At the MACE-MPA-0 (machine-learned potential) level, Hg2Mg2Se3Te (space group R3m) shows a cell volume V (hexagonal axes, 24 atoms) of 741.2 Å³.
At the PET-OMat-S+D3(BJ) (machine-learned potential) level, ZnHgCd2Te4 (space group P1) shows a volume of the unit cell of 264.6 Å³ and a number of formula units Z of 1.